Compound	Space group	System	Method	Remark	Result	measured
CaMgIr4	F-43m	-	r2SCAN	-	wavelength of the reflectance dip 540 nm; minimum reflectance of the dip 65 %	-
Nb2Pd3Pt3	C222	-	r2SCAN	-	calculated VBM–CBM gap 0.0 eV	-
C2As2F12N2Te4	P21/c	at 8 GPa	r2SCAN+D3(BJ)	without LO-TO splitting	highest-frequency Γ mode without LO–TO splitting 2378 cm⁻¹	-
MoAsP	P1	-	r2SCAN	-	enthalpy of formation -0.4 eV/atom	-
In3AsP2	Cc	electron carriers	HSE06+SOC	-	Seebeck coefficient (1e+18 cm⁻³ doping, 900 K) -306 uV/K; Seebeck coefficient (1e+19 cm⁻³ doping, 900 K) -137 uV/K	-
Cu6PaO8Cl	Fm-3m	-	r2SCAN	-	electron effective mass m* 3.60 mₑ	-
ZnSnCl6	R-3	+3% biaxial strain parallel to (0001), zero out-of-plane strain	HSE06	-	calculated smallest valence-to-conduction band gap at the same k-point 3.040 eV; elastic strain energy 4.787 meV/atom; mean in-plane stress σ∥ (positive = tensile) 1.267 GPa	-
ordered In0.875Al0.125As	F-43m	neutral Al vacancy (V_Al), Al-rich regime	r2SCAN+rVV10	-	E_f (unrelaxed) 4.44 eV	-
NbNi2Al5	C2/m	substitutional Co on the Ni site (Co_Ni), substitution level 1/8	r2SCAN	-	lattice parameter a 5.573 Å; unit-cell parameter b 5.571 Å; c-axis length 7.622 Å; mean dopant–neighbour distance over the 12 closest atoms 2.556 Å; lattice volume change on a per-atom basis -0.237 %	-
SrHg2O2Cl2	P21/c	substitutional F on the O site (F_O), 4e (0.33, 0.08, 1.0), μi from equilibrium with the host's decomposition phases	r2SCAN with HSE06 band edges	-	ΔEf(q = -1) with the Fermi energy at the VBM 3.65 eV	-
K2MgSi4O10	P-1	-	r2SCAN	-	me* (14° from [100]) 0.50 mₑ; conduction-band effective mass 4° off the ac-plane normal 0.51 mₑ; me* (14° from [101]) 0.55 mₑ	-
VFe2S4	Cm	-	r2SCAN	doubtful: the cells may be in different spin or electronic states, so their differences needn't come from the stated change	lattice parameter a 11.74 Å; unit-cell parameter b 3.240 Å; c-axis length 5.645 Å; calculated density 4.974 g/cm³; mean nearest-neighbor separation 2.243 Å; cell angle beta (conventional cell) 115.3 degrees	-
CaCu3Ga4	P4/mmm	-	r2SCAN	-	ε″ (interband, 3 eV) 11; ε″ (interband, 5 eV) 5.1	-
BiInS3	Pnma	Bi antisite on the In site (Bi_In), optimal growth conditions for forming the defect	r2SCAN+rVV10 with HSE06 band edges	further charges may be stable	defect formation energy at mid-gap 0.28 eV	-
La2GaSbO7	Imma	temp. 600 K	r2SCAN	-	single-grain lattice thermal conductivity κl (a axis, 100 nm grain) 1.6 W/mK; lattice thermal conductivity κL of an individual 100 nm crystallite along the b axis 1.9 W/mK; lattice thermal conductivity along the c axis within a single 100 nm grain 1.6 W/mK	-
Cd2Sc2O5	R3m	-	HSE06	-	electron effective mass m* 0.37 mₑ	-
cuprous azide	I41/amd	-	HSE06	-	calculated VBM–CBM gap 2.0 eV	CuN3 (I41/a): band gap = 4.17 eV
platinum dinitrate	P21/c	-	r2SCAN+rVV10	-	C46 -1.8 GPa	-
thallous selenide	P-3m1	-	r2SCAN+rVV10	-	ε″ (interband, 0.5 eV) 0.01; ε″ (interband, 0.75 eV) 0.42; ε″ (interband, 1 eV) 0.77; ε″ (interband, 1.25 eV) 4.2; ε″ (interband, 1.5 eV) 5.5; ε″ (interband, 2 eV) 11	-
BaSr2WN4	Pmn21	-	r2SCAN	-	average Bader volume per Ba atom 28.1 Å^3; average Bader volume per Sr atom 19.6 Å^3; average Bader volume per W atom 13.4 Å^3; average Bader volume per N atom 20.5 Å^3	-
CaMgTi4O10	Amm2	-0.5% strain applied along the [001] axis	r2SCAN	-	calculated VBM–CBM gap 3.2 eV	-
3R-molybdenum(IV) selenide	R3m	-	r2SCAN+rVV10	-	mass-specific heat capacity at room temperature 0.271 J/(g K)	-
In2Te	P-3m1	(01-11) surface, ending in In2Te over In2Te	r2SCAN+rVV10	-	outward relaxation of surface Te atoms relative to the slab center 0.04 Å	-
Ba2Zn3Si	Fmmm	-	r2SCAN	-	width of the hyperbolic region 0.00 eV; average interband dielectric loss factor ε″ over the 800–2500 nm band 36	-